First-principles data

We ran hybrid DFT (HSE06) on YbRu2Si2 in I4/mmm and found that its unit cell volume (Z = 2) is 167.2 Å³.

When CSi<sub>7</sub> in I-42m, #121 is calculated with GFN1-xTB (tight binding), the unit-cell volume (16 atoms) is 299.6 Å³ and the volume per atom is 18.73 Å³.

We ran DFT (PBE) on Zr3O in R32 and found that its volume of the conventional unit cell (hexagonal axes, Z = 12) is 866.1 Å³.

When Ti5W in Cmmm is calculated with PET-OMat-S (machine-learned potential), the unit cell volume is 204.2 Å³ and the number of formula units Z is 2.

When Na<sub>2</sub>Mg<sub>3</sub>F<sub>8</sub> in C2/m, #12 is calculated with r2SCAN+rVV10, the unit cell volume is 315.1 Å³ and the number of formula units Z is 2.

We ran DFT (r2SCAN) on NaLiMgSiTe4 in I-4 and found that its conventional cell volume (16 atoms) is 517.4 Å³ and its volume per atom is 32.34 Å³.

When ZrCoGe2Si2 in C2 is calculated with DFT (PBEsol), the conventional cell volume is 180.0 Å³, the number of atoms in the cell is 12 and the volume per atom is 15.00 Å³.

When W<sub>3</sub>Mn<sub>2</sub>C in R32, #155 is calculated with DFT (PBE), the unit cell volume (hexagonal axes) is 931.7 Å³ and the number of atoms in the cell is 72.

When YPd<sub>4</sub>Cu<sub>2</sub>Si in R-3m, #166 is calculated with DFT (r2SCAN), the unit cell volume (hexagonal axes) is 365.3 Å³ and the number of formula units Z is 3.

When Ba<sub>2</sub>TiPbO<sub>6</sub> in Fm-3m, #225 is calculated with WC, the unit cell volume (40 atoms) is 566.0 Å³.

When W<sub>2</sub>Co<sub>3</sub>PtNi<sub>2</sub> in Pmm2, #25 is calculated with MACE-MPA-0 (machine-learned potential), the unit cell volume is 99.73 Å³ and the number of formula units Z is 1.

We ran DFT (r2SCAN) on Ti2FeCo3GaGe in R3m and found that its unit cell volume (hexagonal axes, Z = 3) is 294.2 Å³.

We ran DFT (r2SCAN) on Na<sub>3</sub>Sn in Fm-3m, #225 and found that its unit cell volume is 441.8 Å³ and its number of atoms in the cell is 16.

When YPdGa in Pnma is calculated with DFT (r2SCAN), the unit cell volume (12 atoms) is 235.1 Å³.

We ran SevenNet-l3i5+D3(BJ) (machine-learned potential) on niobia (Nb<sub>2</sub>O<sub>5</sub>) in I4/mmm, #139 and found that its unit-cell volume is 273.0 Å³ and its number of formula units Z is 2.

We ran DFT (PBEsol) on Ti<sub>4</sub>Rh<sub>2</sub>Pt<sub>2</sub>CuAg<sub>3</sub>Al<sub>4</sub> in I-42m, #121 and found that its unit cell volume (32 atoms) is 475.3 Å³.

When Sr<sub>5</sub>AgZn<sub>4</sub> in P4/mmm, #123 is calculated with DFT (r2SCAN), the volume of the unit cell is 293.4 Å³ and the number of atoms in the cell is 10.

When Sr16Mn7SnMo8O48 in P-1 is calculated with r2SCAN+U, the unit cell volume is 1031 Å³ and the number of formula units Z is 1.

We ran DFT (r2SCAN) on Ba6Ni25S27 in Pm-3m and found that its conventional cell volume (58 atoms) is 1006 Å³.

When arsenic dioxide (AsO<sub>2</sub>) in C2/c, #15 is calculated with MACE-MPA-0 (machine-learned potential), the cell volume V (24 atoms) is 271.3 Å³.

When PbRhF6 in R-3m is calculated with DFT (PBEsol), the unit cell volume (hexagonal axes, Z = 3) is 316.5 Å³.

When Au5Zn4Pb in P4/mmm is calculated with DFT (r2SCAN), the unit cell volume is 173.1 Å³ and the number of atoms in the cell is 10.

When BaSrCaWO<sub>6</sub> in F-43m, #216 is calculated with PET-OMAD-S+D3(BJ) (machine-learned potential), the unit-cell volume (Z = 4) is 560.2 Å³ and the volume per atom is 14.01 Å³.

When K2Li2SrP2 in R-3m is calculated with MACE-MPA-0 (machine-learned potential), the unit cell volume (hexagonal axes, 21 atoms) is 642.9 Å³ and the volume per atom is 30.61 Å³.

We ran DFT (PBEsol) on B3 beryllium selenide and found that its unit cell volume is 135.4 Å³, its number of formula units Z is 4 and its volume per atom is 16.93 Å³.

We ran r2SCAN+rVV10 on CaCuN in P4<sub>2</sub>/mmc, #131 and found that its volume of the unit cell (6 atoms) is 89.94 Å³.

We ran DFT (r2SCAN) on CaPdAs in P-6m2, #187 and found that its volume of the unit cell is 63.65 Å³ and its number of atoms in the cell is 3.

When Cs9I4Cl5 in I4/mmm is calculated with DFT (PBE), the unit cell volume is 2984 Å³ and the number of formula units Z is 2.

We ran MACE-MPA-0 (machine-learned potential) on Ba<sub>2</sub>Sc<sub>4</sub>HfZrO<sub>12</sub> in Pm, #6 and found that its unit-cell volume is 261.4 Å³ and its number of formula units Z is 1.

When fluorite-type gold dialuminide is calculated with CHGNet 0.3.0 (machine-learned potential), the unit cell volume (Z = 4) is 222.1 Å³.

When Zr3SnO8 in Immm is calculated with DFT (r2SCAN), the conventional cell volume is 305.5 Å³ and the number of formula units Z is 2.

We ran PET-OMAD-S (machine-learned potential) on Nb<sub>2</sub>Cu in P4/nmm, #129 and found that its cell volume V is 94.04 Å³ and its number of atoms in the cell is 6.